DFT results

| Crystal | Symmetry | System | Theory | Binding energy Eb for Fermi level at the host's own trapped hole's level (energy cost of separating the pair) [eV] | Binding energy Eb for Fermi level in the middle of the gap (energy cost of separating the pair) [eV] | Binding energy Eb for Fermi level at the conduction band minimum (energy cost of separating the pair) [eV] | Binding energy Eb for neutral pair from neutral constituents (energy cost of separating the pair) [eV] |
|---|---|---|---|---|---|---|---|
| monoclinic HfO₂ | P2₁/c, No. 14 | complex formed by tin on the hafnium site and an interstitial hydrogen atom | HSE06 hybrid DFT | 0.01 | 0.06 | -0.13 | 1.07 |